Calculated properties

## InIBr4 [C2/c]
r2SCAN+rVV10 results
E_form: -0.64 eV/atom